DFT results

Formula  Symmetry  lab value  Method  K_0 [GPa]
L12 Pd3Y  Pm-3m  -  r²SCAN  138
Al2Si2S5O  Cm  -  HISS  91
Ca6N2Te3  R-3c  -  r2SCAN+rVV10  52
cadmium monoxide  Fm-3m  bulk modulus = 148 GPa (monteponite, 298 K, isothermal, K' fixed at 4)  optPBE-vdW  126
AlInZnO4  Imma  -  PET-MAD-S 1.6 (machine-learned potential)  173
ZnNa2I4  Pnma  -  r2SCAN+rVV10  15
FeMnV6  I4/mmm  -  r²SCAN  123
titanium(IV) oxide  Pbcn  TiO2 (phase not stated): bulk modulus = 214 GPa (adiabatic)  r²SCAN  209
ZnAg5  P4/mmm  -  r²SCAN  105
NbW  Fd-3m  -  PET-OMAD-S (machine-learned potential)  218
Mo5Ti4  C2/m  -  r²SCAN  185
Ir2NdSi2  P4/nmm  -  r²SCAN  186
In3MgLa4  I4/mmm  -  r²SCAN  47
GaSc2N3  P2_1/m  -  GGA-PBEsol  213
chalcopyrite copper thiogallate  -  bulk modulus = 96 GPa (gallite, isothermal, static compression)  AM05  85
Zn3Ta  Pm-3m  -  r²SCAN  146
FeCu2F6  P2_1/c  -  r2SCAN+U  53
Ag7Cu13  P1  -  r²SCAN  132
AlFeSm3S7  P6_3  -  r²SCAN  66
SnFeSc2Si  C2/m  -  r²SCAN  93
YLa3O6  R-3  -  r²SCAN  125
Ga2CaAs2  R-3m  -  r2SCAN+rVV10  64
La3Ni2Si2N3  I4/mmm  -  r2SCAN+rVV10  148
NaBa3NbO6  R-3c  -  r²SCAN  92
lithium aluminium oxide  Pna2_1  -  r²SCAN  100
HoTe2O5Cl  P-1  -  r2SCAN+rVV10  39
MoSi2-type ZnTi2  I4/mmm  -  r²SCAN  122
VBaF4  Cmcm  -  r2SCAN+U  50
YNiGa2  Cmcm  -  r²SCAN  100
Ba2Zr6BCl17  I4/m  -  r2SCAN+rVV10  25
InGa4As4Bi  Imm2  -  GGA-PBEsol  59
Bi3Ca4Sr2O2  I4/mmm  -  r2SCAN+rVV10  47